Q: What does hybrid DFT (HSE06) give for holes in DyCdGa (P-62m)?
A: The (PF/τ)_max (300 K) is 2.4 ×10¹⁰ W/(m K² s), the (PF/τ)_max (600 K) is 4.6 ×10¹⁰ W/(m K² s) and the (PF/τ)_max (900 K) is 7.1 ×10¹⁰ W/(m K² s).

Q: What does HSE06 + SOC give for mobile electrons in CdH10C8O12 (P-1)?
A: The (PF/τ)_max (300 K) is 11 ×10¹⁰ W/(m K² s), the (PF/τ)_max (600 K) is 14 ×10¹⁰ W/(m K² s) and the (PF/τ)_max (900 K) is 15 ×10¹⁰ W/(m K² s).

Q: What does HSE06 + SOC give for valence-band holes in Ca4N2S (Cmcm)?
A: The (PF/τ)_max (300 K) is 10 ×10¹⁰ W/(m K² s), the (PF/τ)_max (600 K) is 21 ×10¹⁰ W/(m K² s) and the (PF/τ)_max (900 K) is 28 ×10¹⁰ W/(m K² s).

Task: estimate the r2SCAN + SOC result for mobile electrons in CaAg2MgF6 (P21/c).
Answer: (PF/τ)_max (900 K) 15 ×10¹⁰ W/(m K² s)

Task: estimate the r2SCAN + SOC result for holes in Ba(ClO4)2 (Fddd) (remark: The holes are so heavy that they may hop rather than move in bands, which the calculation assumes).
Answer: (PF/τ)_max (300 K) 12 ×10¹⁰ W/(m K² s), (PF/τ)_max (600 K) 13 ×10¹⁰ W/(m K² s) and (PF/τ)_max (900 K) 12 ×10¹⁰ W/(m K² s)

Task: estimate the HSE06 + SOC result for electrons in SrAl4O7 (C2/c).
Answer: (PF/τ)_max (300 K) 2.7 ×10¹⁰ W/(m K² s), (PF/τ)_max (600 K) 7.6 ×10¹⁰ W/(m K² s) and (PF/τ)_max (900 K) 14 ×10¹⁰ W/(m K² s)

Task: estimate the r2SCAN + SOC result for electrons in ZnTiN2 (Pna21).
Answer: (PF/τ)_max (300 K) 7.2 ×10¹⁰ W/(m K² s), (PF/τ)_max (600 K) 22 ×10¹⁰ W/(m K² s) and (PF/τ)_max (900 K) 38 ×10¹⁰ W/(m K² s)

Task: estimate the HSE06 + SOC result for valence-band holes in Si2TeSe3 (Cm).
Answer: (PF/τ)_max (300 K) 11 ×10¹⁰ W/(m K² s), (PF/τ)_max (600 K) 23 ×10¹⁰ W/(m K² s) and (PF/τ)_max (900 K) 28 ×10¹⁰ W/(m K² s)